- Ir2SnB2 [Fddd]: PBE unit cell volume (40 atoms) 599.6 Å³